Simulation summary

Task: estimate the PET-MAD-S 1.6 (machine-learned potential) result for PScSeZr [No. 160].
Answer: cell volume V (hexagonal axes) 237.1 Å³, number of formula units Z 3 and volume per atom 19.76 Å³

Task: estimate the DFT-LDA result for Br2CdI2Mg [No. 25].
Answer: cell volume V (6 atoms) 198.0 Å³

Q: What does HSE06 hybrid DFT give for AsLi24Nb7O32 [No. 160]?
A: The cell volume V (hexagonal axes, 192 atoms) is 1753 Å³.

Task: estimate the DFT (PBE) result for FeMnPt6 [No. 225].
Answer: cell volume V (Z = 4) 481.3 Å³

Q: What does CAM-B3LYP give for BaCuP [No. 187]?
A: The cell volume V (Z = 1) is 71.65 Å³.

Task: estimate the r2SCAN+rVV10 result for Au2HfSr [No. 123].
Answer: cell volume V 90.85 Å³ and number of atoms in the cell 4

Q: What does DFT-LDA give for PbAlGeH [P3m1]?
A: The cell volume V is 70.92 Å³, the number of formula units Z is 1 and the volume per atom is 17.73 Å³.

Q: What does r2SCAN+rVV10 give for La4MnCl5 [C2/m]?
A: The cell volume V is 522.4 Å³, the number of atoms in the cell is 20 and the volume per atom is 26.12 Å³.

Task: estimate the r2SCAN meta-GGA result for SrHOBr [C2/m].
Answer: cell volume V (16 atoms) 332.4 Å³

Q: What does Stillinger-Weber (force field) give for SSe2TeZn4 [No. 111]?
A: The cell volume V is 188.5 Å³ and the number of formula units Z is 1.

Q: What does DFT (PBE) give for NbO10Ta3 [No. 99]?
A: The cell volume V is 269.1 Å³ and the number of formula units Z is 1.

Q: What does SevenNet-0 (machine-learned potential) give for CdMgSSe [No. 156]?
A: The cell volume V (4 atoms) is 105.8 Å³.

Q: What does r2SCAN meta-GGA give for SrB2Se4 [P21/c]?
A: The cell volume V (Z = 4) is 626.4 Å³.

Q: What does DFT-LDA give for 1T-platinum ditelluride?
A: The cell volume V is 72.47 Å³, the number of formula units Z is 1 and the volume per atom is 24.16 Å³.

Q: What does r2SCAN meta-GGA give for Li5Cu3Hf2Ti2O12 [C2]?
A: The cell volume V is 512.2 Å³, the number of atoms in the cell is 48 and the volume per atom is 10.67 Å³.

Q: What does DFT (PBEsol) give for ClHYZr [No. 160]?
A: The cell volume V (hexagonal axes, Z = 3) is 228.5 Å³ and the volume per atom is 19.04 Å³.